Computed values

triclinic C22H34CoN2O20Zn (space group P-1) was studied in r2SCAN+U+rVV10, where its elastic constant C45 equals -3.2 GPa, its elastic constant C46 equals 3.2 GPa and its elastic constant C56 equals -0.4 GPa.
orthorhombic Sr3Co2O5Cl2 (space group Imm2) was studied in r2SCAN+U, where its elastic constant C11 equals 163 GPa, its elastic constant C12 equals 42.4 GPa, its elastic constant C13 equals 82.3 GPa, its elastic constant C22 equals 69.0 GPa, its elastic constant C23 equals 44.2 GPa and its elastic constant C33 equals 149 GPa.
orthorhombic CrFeB2 (space group Amm2) was studied in DFT-r2SCAN, where its elastic constant C11 equals 520 GPa, its elastic constant C12 equals 169 GPa, its elastic constant C13 equals 149 GPa, its elastic constant C22 equals 484 GPa, its elastic constant C23 equals 170 GPa and its elastic constant C33 equals 578 GPa.
monoclinic BaP2O6 (space group P2_1/c) was studied in DFT-r2SCAN, where its elastic constant C46 equals -0.7 GPa.
tetragonal ordered ZrIn0.5Al0.5 (space group P4/mmm) was studied in DFT-r2SCAN, where its elastic constant C11 equals 179 GPa, its elastic constant C12 equals 63.3 GPa, its elastic constant C13 equals 69.8 GPa, its elastic constant C33 equals 171 GPa, its elastic constant C44 equals 84.4 GPa and its elastic constant C66 equals 28.1 GPa.
Within DFT-r2SCAN, monoclinic ordered PdSn0.25Si0.75 (space group Pm) is found to have an elastic constant C44 of 66.0 GPa, an elastic constant C55 of 87.4 GPa, an elastic constant C66 of 77.3 GPa, an elastic constant C15 of 11.2 GPa, an elastic constant C25 of -0.9 GPa and an elastic constant C35 of -16.1 GPa.
Within r2SCAN+rVV10, MnTi5S10 (space group P-3m1) is found to have an elastic constant C11 of 144 GPa, an elastic constant C12 of 27.4 GPa, an elastic constant C13 of 13.3 GPa, an elastic constant C33 of 52.5 GPa, an elastic constant C44 of 16.4 GPa and an elastic constant C14 of 3.5 GPa.
Within DFT-r2SCAN, monoclinic Fe4NiPt3 (space group C2/m) is found to have an elastic constant C44 of 134 GPa, an elastic constant C55 of 77.2 GPa, an elastic constant C66 of 106 GPa, an elastic constant C15 of -7.4 GPa, an elastic constant C25 of -6.8 GPa and an elastic constant C35 of 26.7 GPa.
tetragonal PdAu6Ga (space group I4/mmm) was studied in DFT-r2SCAN, where its elastic constant C11 equals 177 GPa, its elastic constant C12 equals 154 GPa, its elastic constant C13 equals 132 GPa, its elastic constant C33 equals 163 GPa, its elastic constant C44 equals 30.0 GPa and its elastic constant C66 equals 53.4 GPa.
Ruddlesden-Popper Sr3Co2O7 was studied in r2SCAN+U, where its elastic constant C11 equals 225 GPa, its elastic constant C12 equals 64.6 GPa, its elastic constant C13 equals 90.3 GPa, its elastic constant C33 equals 246 GPa, its elastic constant C44 equals 67.1 GPa and its elastic constant C66 equals 81.2 GPa.
SrCo2Si (space group R-3m) was studied in DFT-r2SCAN, where its elastic constant C11 equals 230 GPa, its elastic constant C12 equals 85.7 GPa, its elastic constant C13 equals 9.6 GPa, its elastic constant C33 equals 144 GPa, its elastic constant C44 equals 10.8 GPa and its elastic constant C14 equals -0.2 GPa.
orthorhombic Na2Li3CoO4 (space group Pnnm) was studied in r2SCAN+U, where its elastic constant C11 equals 140 GPa, its elastic constant C12 equals 30.8 GPa, its elastic constant C13 equals 55.1 GPa, its elastic constant C22 equals 129 GPa, its elastic constant C23 equals 49.0 GPa and its elastic constant C33 equals 159 GPa.
tetragonal Ni2IrPdSi2 (space group P4mm) was studied in DFT-r2SCAN, where its elastic constant C11 equals 282 GPa, its elastic constant C12 equals 217 GPa, its elastic constant C13 equals 183 GPa, its elastic constant C33 equals 398 GPa, its elastic constant C44 equals 90.3 GPa and its elastic constant C66 equals 124 GPa.
orthorhombic BaSrAuSi3 (space group Fmmm) was studied in DFT-r2SCAN, where its elastic constant C11 equals 163 GPa, its elastic constant C12 equals 27.0 GPa, its elastic constant C13 equals 38.8 GPa, its elastic constant C22 equals 106 GPa, its elastic constant C23 equals 26.0 GPa and its elastic constant C33 equals 161 GPa.
Within DFT-r2SCAN, orthorhombic AgCuSe (space group Cmcm) is found to have an elastic constant C44 of 7.3 GPa, an elastic constant C55 of 10.0 GPa and an elastic constant C66 of 19.4 GPa.
Within r2SCAN+U, monoclinic Mn2O(BO3) (space group P2_1/c) is found to have an elastic constant C11 of 172 GPa, an elastic constant C12 of 90.5 GPa, an elastic constant C13 of 87.2 GPa, an elastic constant C22 of 249 GPa, an elastic constant C23 of 117 GPa and an elastic constant C33 of 279 GPa.
monoclinic MnNiSb4 (space group P2/m) was studied in DFT-r2SCAN, where its elastic constant C11 equals 105 GPa, its elastic constant C12 equals 66.0 GPa, its elastic constant C13 equals 45.0 GPa, its elastic constant C22 equals 77.4 GPa, its elastic constant C23 equals 30.1 GPa and its elastic constant C33 equals 152 GPa.
Within DFT-r2SCAN, tetragonal ordered Sr0.5Ca0.5MgF4 (space group I-4) (remark: elastically unstable) is found to have an elastic constant C11 of 116 GPa, an elastic constant C12 of 65.1 GPa, an elastic constant C13 of 40.3 GPa, an elastic constant C33 of 105 GPa, an elastic constant C44 of 19.1 GPa and an elastic constant C66 of -9.3 GPa.
monoclinic C12H9GdN2O8 (space group Cc) was studied in r2SCAN+rVV10, where its elastic constant C11 equals 40.3 GPa, its elastic constant C12 equals 17.7 GPa, its elastic constant C13 equals 19.8 GPa, its elastic constant C22 equals 52.5 GPa, its elastic constant C23 equals 22.9 GPa and its elastic constant C33 equals 28.9 GPa.
ReTe2Cl12 (space group P-1) was studied in r2SCAN+rVV10, where its elastic constant C11 equals 27.6 GPa, its elastic constant C12 equals 8.1 GPa, its elastic constant C13 equals 8.9 GPa, its elastic constant C22 equals 25.4 GPa, its elastic constant C23 equals 11.2 GPa and its elastic constant C33 equals 25.0 GPa.
monoclinic BaNi3As2 (space group C2/m) was studied in DFT-r2SCAN, where its elastic constant C44 equals 43.8 GPa, its elastic constant C55 equals 44.8 GPa, its elastic constant C66 equals 10.9 GPa, its elastic constant C15 equals -11.5 GPa, its elastic constant C25 equals 8.8 GPa and its elastic constant C35 equals 13.2 GPa.
orthorhombic Fe2Pt (space group Immm) was studied in DFT-r2SCAN, where its elastic constant C44 equals 98.9 GPa, its elastic constant C55 equals 80.0 GPa and its elastic constant C66 equals 104 GPa.
Within DFT-r2SCAN, orthorhombic LaRu2SbN (space group Cmcm) is found to have an elastic constant C44 of 48.0 GPa, an elastic constant C55 of 75.9 GPa and an elastic constant C66 of 50.3 GPa.
Within DFT-r2SCAN, Ca4RhAu (space group C2/c) is found to have an elastic constant C44 of 15.2 GPa, an elastic constant C55 of 16.7 GPa, an elastic constant C66 of 7.3 GPa, an elastic constant C15 of 6.4 GPa, an elastic constant C25 of 3.8 GPa and an elastic constant C35 of -0.9 GPa.
monoclinic Tl3Sc2SbS6 (space group C2/m) was studied in DFT-r2SCAN, where its elastic constant C44 equals 28.7 GPa, its elastic constant C55 equals 28.8 GPa, its elastic constant C66 equals 35.5 GPa, its elastic constant C15 equals -11.9 GPa, its elastic constant C25 equals 12.1 GPa and its elastic constant C35 equals 0.1 GPa.
Within DFT-r2SCAN, Cu3CoS4 (space group I-42m) is found to have an elastic constant C11 of 106 GPa, an elastic constant C12 of 78.5 GPa, an elastic constant C13 of 78.5 GPa, an elastic constant C33 of 105 GPa, an elastic constant C44 of 29.8 GPa and an elastic constant C66 of 30.1 GPa.
ScRhO3 (space group P21/c) was studied in DFT-r2SCAN, where its elastic constant C11 equals 360 GPa, its elastic constant C12 equals 132 GPa, its elastic constant C13 equals 184 GPa, its elastic constant C22 equals 351 GPa, its elastic constant C23 equals 129 GPa and its elastic constant C33 equals 367 GPa.
BaSi7P10 (space group P1) was studied in DFT-r2SCAN, where its elastic constant C44 equals 45.3 GPa, its elastic constant C55 equals 31.5 GPa, its elastic constant C66 equals 46.4 GPa, its elastic constant C14 equals -5.0 GPa, its elastic constant C15 equals -7.7 GPa and its elastic constant C16 equals -4.0 GPa.
MgAlTiS4 (space group Imma) was studied in DFT-r2SCAN, where its elastic constant C44 equals 46.3 GPa, its elastic constant C55 equals 44.4 GPa and its elastic constant C66 equals 5.5 GPa.
Within DFT-r2SCAN, cubic YAuZnIn (space group F-43m) is found to have an elastic constant C11 of 111 GPa, an elastic constant C12 of 77.3 GPa and an elastic constant C44 of 38.4 GPa.
monoclinic Ba4Co6F19 (space group C2) was studied in r2SCAN+U, where its elastic constant C44 equals 26.9 GPa, its elastic constant C55 equals 32.8 GPa, its elastic constant C66 equals 28.0 GPa, its elastic constant C15 equals -1.1 GPa, its elastic constant C25 equals -1.1 GPa and its elastic constant C35 equals -1.6 GPa.
K3SiSe3 (space group C2/m) was studied in r2SCAN+rVV10, where its elastic constant C46 equals -1.9 GPa.